| Compound | Functional | Cell volume [Å³] | Number of atoms in the cell |
|---|---|---|---|
| rock salt indium arsenide | HSE06 hybrid DFT | 183.0 | 8 |